{"formula": "SnCu intermetallic", "sg": "P6_3/mmc, hexagonal", "case": "using the AlCu cell parameters", "xc": "r2SCAN meta-GGA", "resistivity times mean free path, ρλ (in the basal plane) [10⁻¹⁶ Ω m²]": 5.092, "resistivity times mean free path, ρλ (along c) [10⁻¹⁶ Ω m²]": 8.026}
{"formula": "Mo7B2C3", "sg": "C2/m, monoclinic", "xc": "r2SCAN meta-GGA", "magnetic moment [μB/atom]": 0.00}
{"formula": "LiSc2CoSi2 (lithium scandium cobalt silicide)", "sg": "P-62m, hexagonal", "case": "nonmagnetic calculation", "xc": "r2SCAN meta-GGA", "density [g/cm³]": 3.73, "cohesive energy [eV/atom]": 4.60, "states at Fermi level [per eV per atom]": 0.443}
{"formula": "La2TaNbO8", "sg": "C2", "xc": "GGA-PBEsol", "volume [Å³/atom]": 13.5}
{"formula": "LiAcSbH", "sg": "P3m1, trigonal", "xc": "r2SCAN meta-GGA", "largest coupling k² of a plate's longitudinal thickness vibration [%]": 4.8, "largest longitudinal piezoelectric strain coefficient d [pC/N]": 13.7, "largest longitudinal piezoelectric stress coefficient [C/m²]": 0.96, "largest transverse coefficient e31,f of a clamped film [C/m²]": 0.65, "largest longitudinal piezoelectric voltage coefficient g [mV m/N]": 61.2, "largest harvesting figure e31,f²/ε [GPa]": 2.7}
{"formula": "GeSb2Se4", "case": "nanosheet, bilayer, 0° twist, Se over deeper-lying Se", "xc": "rev-vdW-DF2", "density of states within about 0.2 eV of the Fermi level [states/eV per atom]": 0.118}
{"formula": "NaGaTi2O2 (sodium gallium titanium oxide)", "sg": "P-3m1, trigonal", "xc": "r2SCAN meta-GGA", "largest atomic moment [μB]": 0.28, "magnetisation [T]": 0.00, "size of the spin polarisation at Fermi level [%]": 0.0, "lead of parallel spins over the best other order [meV per magnetic atom]": -8}
{"formula": "cadmium sulphide", "sg": "P6_3mc, hexagonal", "xc": "GLLB-SC", "electron effective mass [m_e]": 0.17, "experiment": "CdS (phase not stated): electron mass = 0.2 m_e (isotropic)"}